DFT results

Compound & Symmetry & Method & Cell volume V [Å³] & Number of formula units Z \\
\hline
LaY3O6 & Ia-3 & DFT (r2SCAN) & 1260 & 8 \\